1. Mn2Ti3O8 (#12): HSE06 largest atom-resolved magnetic moment 4.23 Bohr magnetons, Js 0.00 T, FM stabilisation energy against the most favourable competing order -3 meV per magnetic atom
2. Fe4Ag (Fmmm): r2SCAN largest atom-resolved magnetic moment 2.96 Bohr magnetons, Js 1.98 T, abs(P(EF)) 52 %, FM stabilisation energy against the most favourable competing order 10 meV per magnetic atom